Computed values

crystal, symmetry, theory, volume [Å³/atom]
SnIn, P4/mmm, SevenNet-0 (machine-learned potential), 27.7